When NTi3Zn2 (P4_132) is calculated with PET-MAD-S 1.6 (machine-learned potential), the unit cell volume (24 atoms) is 314.8 Å³.
We ran BEEF-vdW on BaCaCu4O6 (P2_1/m) and found that its unit cell volume is 361.5 Å³, its number of formula units Z is 2 and its volume per atom is 15.06 Å³.
When Ga4Rh3Ru (Im-3m) is calculated with r2SCAN, the conventional cell volume is 215.5 Å³, the number of atoms in the cell is 16 and the volume per atom is 13.47 Å³.
When CN4Si2 (Aea2) is calculated with PET-OMAD-S (machine-learned potential), the unit cell volume is 374.6 Å³ and the number of formula units Z is 4.
We ran HSE06 on SrCdHfSnO6 (R3) and found that its unit cell volume (hexagonal axes, Z = 3) is 390.3 Å³.
We ran PBEsol on N6NaNb6S6Zr3 (P-31m) and found that its unit cell volume (22 atoms) is 337.0 Å³.
When C5V4W (P3m1) is calculated with PET-MAD-S 1.6 (machine-learned potential), the cell volume is 105.2 Å³ and the number of formula units Z is 1.
When HfNiRu2Si4 (Pm) is calculated with PBEsol, the unit cell volume is 112.9 Å³ and the number of atoms in the cell is 8.